CsYGeCl6 [P312] was studied in r²SCAN+rVV10, where its EFG Vzz (Cs) equals -3.93 ×10²¹ V/m², its asymmetry parameter of the electric field gradient at Cs equals 0.00, its absolute value of the nuclear quadrupole coupling constant of cesium equals 0.326 MHz, its Cs NQR frequency ν_NQR (highest line) equals 0.070 MHz, its EFG Vzz (Y) equals 0.083 ×10²¹ V/m² and its asymmetry parameter of the electric field gradient at Y equals 0.00.
GaN [R3m] was studied in r²SCAN+D4, where its average ε∞ equals 5.478, its orientationally averaged refractive index in the long-wavelength limit equals 2.341 and its ne − no equals 0.015. When GaN (P63mc) is measured, the electronic permittivity is 5.35. When GaN (wurtzite, P63mc) is measured, the refractive index is 2.33 (visible range).